We ran PBEsol on orthorhombic Sn2PbBaO6 [No. 25] and found that its unit cell volume is 139.6 Å³ and its number of formula units Z is 1. When RuPtNiAl [F-43m] is calculated with MACE-MPA-0 (machine-learned potential), the unit cell volume (16 atoms) is 219.8 Å³. When monoclinic Ta2S5 [No. 12] is calculated with rev-vdW-DF2, the volume of the conventional unit cell (Z = 4) is 616.0 Å³. When orthorhombic Cu2Mg2Ba [No. 69] is calculated with PET-OMat-S (machine-learned potential), the unit cell volume is 477.0 Å³ and the number of formula units Z is 4. We ran PET-OMAD-S (machine-learned potential) on orthorhombic Al2Ga3Sb5 [No. 44] and found that its volume of the conventional unit cell (20 atoms) is 575.3 Å³ and its volume per atom is 28.77 Å³. We ran PET-MAD-S 1.6 (machine-learned potential) on tetragonal GaYP2 [No. 115] and found that its volume of the unit cell is 102.2 Å³ and its number of formula units Z is 1. We ran MACE-MPA-0 (machine-learned potential) on ThCr2Si2-type Rh2BaAs2 and found that its volume of the unit cell is 223.3 Å³, its number of atoms in the cell is 10 and its volume per atom is 22.33 Å³. We ran HSE06 on tetragonal PdCaSi [No. 129] and found that its cell volume V is 123.4 Å³ and its number of formula units Z is 2. We ran r²SCAN on hexagonal Nb2CP [No. 194] and found that its cell volume V (Z = 2) is 109.1 Å³. When orthorhombic W2C [No. 60] is calculated with PBE, the unit-cell volume (12 atoms) is 151.9 Å³ and the volume per atom is 12.66 Å³. We ran MACE-MPA-0 (machine-learned potential) on tetragonal Zn2V6CSe [No. 123] and found that its unit-cell volume (Z = 1) is 148.4 Å³ and its volume per atom is 14.84 Å³. We ran LDA on monoclinic Bi2Pb2Sr2AsCl3 [No. 8] and found that its unit cell volume (Z = 2) is 592.9 Å³. When orthorhombic Ga3Ni3RuTi [No. 38] is calculated with r²SCAN, the unit cell volume (16 atoms) is 203.2 Å³. We ran r²SCAN on orthorhombic ReW3B4 [No. 38] and found that its unit-cell volume (Z = 2) is 163.8 Å³. When rhombohedral Sn2VNb4 [No. 166] is calculated with PBEsol, the unit cell volume (hexagonal axes) is 376.6 Å³ and the number of formula units Z is 3. When orthorhombic AlZn2BaGe [No. 44] is calculated with LDA, the volume of the conventional unit cell (Z = 2) is 203.3 Å³. We ran r²SCAN on rhombohedral Rb10Cs4Si4Te3F24 [No. 166] and found that its unit cell volume (hexagonal axes, Z = 3) is 3316 Å³. When hexagonal Ru3Mo [No. 194] is calculated with PBEsol, the unit cell volume (Z = 2) is 109.7 Å³. When orthorhombic Zn2MgTe3 [No. 44] is calculated with LDA, the unit cell volume is 341.7 Å³ and the number of atoms in the cell is 12. When orthorhombic AgLaMgSiGe [No. 20] is calculated with r²SCAN, the unit cell volume is 418.9 Å³ and the number of atoms in the cell is 20. When monoclinic CrAs2 [No. 12] is calculated with PBEsol, the conventional cell volume is 177.8 Å³, the number of formula units Z is 4 and the volume per atom is 14.81 Å³. When γ-Nb4N3 [I4/mmm] is calculated with MS-B86bl, the unit-cell volume (14 atoms) is 165.8 Å³. When Ag2CuSi [P4/mmm] is calculated with r²SCAN, the volume of the unit cell is 61.32 Å³ and the number of atoms in the cell is 4. When In3Ga2AlP6 [P3m1] is calculated with PBE, the volume of the conventional unit cell is 283.3 Å³, the number of formula units Z is 1 and the volume per atom is 23.61 Å³.